Calculations on Pd12Cr3Mg (P4/mmm) with r²SCAN yield an energy above hull of 0.0 meV/atom, a cohesive energy of 4.07 eV/atom, a states at Fermi level of 1.21 per eV per atom, an unenhanced Sommerfeld coefficient of 45.8 mJ/(mol K²) and a density of 10.18 g/cm³. Calculations on YLaSi2 (Amm2) with r²SCAN yield an energy above hull of 40 meV/atom, a cohesive energy of 5.16 eV/atom, a states at Fermi level of 0.50 per eV per atom, an unenhanced Sommerfeld coefficient of 4.76 mJ/(mol K²) and a density of 4.93 g/cm³. Calculations on ZrYAs2 (R-3m) with r²SCAN yield an energy above hull of 26 meV/atom, a cohesive energy of 5.44 eV/atom, a states at Fermi level of 0.44 per eV per atom, an unenhanced Sommerfeld coefficient of 4.12 mJ/(mol K²) and a density of 6.16 g/cm³. With r²SCAN+rVV10, we obtain for InSbSe2 (R-3m) an energy above hull of 162 meV/atom, a cohesive energy of 3.04 eV/atom, a states at Fermi level of 0.04 per eV per atom, an unenhanced Sommerfeld coefficient of 0.40 mJ/(mol K²), a density of 6.15 g/cm³ and a formation energy with spin-orbit coupling of -0.319 eV/atom. Calculations on Sn5Co3Ge (C2/m) with r²SCAN yield an energy above hull of 110 meV/atom, a cohesive energy of 3.73 eV/atom, a states at Fermi level of 0.25 per eV per atom, an unenhanced Sommerfeld coefficient of 5.40 mJ/(mol K²), a density of 7.54 g/cm³ and a formation energy with spin-orbit coupling of 0.088 eV/atom. Calculations on Y5GeAs4 (I4/m) with r²SCAN yield an energy above hull of 56 meV/atom, a cohesive energy of 5.19 eV/atom, a states at Fermi level of 0.36 per eV per atom, an unenhanced Sommerfeld coefficient of 8.5 mJ/(mol K²) and a density of 5.47 g/cm³. With r²SCAN, we obtain for AgBa4P (P4/mmm) an energy above hull of 61 meV/atom, a cohesive energy of 2.95 eV/atom, a states at Fermi level of 0.56 per eV per atom, an unenhanced Sommerfeld coefficient of 7.92 mJ/(mol K²) and a density of 4.61 g/cm³. Calculations on Ga4AgCu (P4/mmm) with r²SCAN yield an energy above hull of 35 meV/atom, a cohesive energy of 3.04 eV/atom, a states at Fermi level of 0.27 per eV per atom, an unenhanced Sommerfeld coefficient of 3.90 mJ/(mol K²) and a density of 7.13 g/cm³. Calculations on GaY6Te3Se2 (C2/m) with r²SCAN+rVV10 yield an energy above hull of 0.0 meV/atom, a cohesive energy of 5.16 eV/atom, a states at Fermi level of 0.39 per eV per atom, an unenhanced Sommerfeld coefficient of 11.2 mJ/(mol K²), a density of 5.91 g/cm³ and a formation energy with spin-orbit coupling of -1.653 eV/atom. With r²SCAN, we obtain for Y3Pd5Ga6 (Pmmn) an energy above hull of 8 meV/atom, a cohesive energy of 4.41 eV/atom, a states at Fermi level of 0.46 per eV per atom, an unenhanced Sommerfeld coefficient of 15.3 mJ/(mol K²) and a density of 8.05 g/cm³. With r²SCAN, we obtain for LaAuAl6 (P4/mmm) an energy above hull of 33 meV/atom, a cohesive energy of 4.03 eV/atom, a states at Fermi level of 0.24 per eV per atom, an unenhanced Sommerfeld coefficient of 4.56 mJ/(mol K²), a density of 5.14 g/cm³ and a formation energy with spin-orbit coupling of -0.433 eV/atom. Calculations on Ca3Rh4Ge13 (Pm-3n) with r²SCAN yield an energy above hull of 89 meV/atom, a cohesive energy of 4.35 eV/atom, a states at Fermi level of 0.38 per eV per atom, an unenhanced Sommerfeld coefficient of 17.8 mJ/(mol K²) and a density of 6.68 g/cm³.